Simulation summary

PrNiGa₂ [#65] by r²SCAN → interband ε2 (3 eV) 9.4, interband ε2 (5 eV) 9.9
Ca₃Pa₂ZrN₆ [#12] by r²SCAN → interband ε2 (0.5 eV) 14, interband ε2 (0.75 eV) 6.2, interband ε2 (1 eV) 5.9, interband ε2 (1.25 eV) 6.9, interband ε2 (1.5 eV) 3.3, interband ε2 (2 eV) 1.6
Sc₃As₂ [#62] by r²SCAN → interband ε2 (0.5 eV) 56, interband ε2 (0.75 eV) 30, interband ε2 (1 eV) 19, interband ε2 (1.25 eV) 14, interband ε2 (1.5 eV) 11, interband ε2 (2 eV) 6.2
Ca2Ag2Si [C2/c] by r²SCAN → interband ε2 (0.5 eV) 27, interband ε2 (0.75 eV) 29, interband ε2 (1 eV) 39, interband ε2 (1.25 eV) 36, interband ε2 (1.5 eV) 31, interband ε2 (2 eV) 18
Zr₂WSi₂ [#127] by r²SCAN → interband ε2 (3 eV) 16, interband ε2 (5 eV) 9.1
BaRuIrP₂ [#119] by r²SCAN → interband ε2 (3 eV) 11, interband ε2 (5 eV) 7.0
Ca₃Mg [#194] by r²SCAN → interband ε2 (3 eV) 2.8, interband ε2 (5 eV) 3.5
BaMg₂AgAu [#107] by r²SCAN → interband ε2 (3 eV) 3.7, interband ε2 (5 eV) 4.3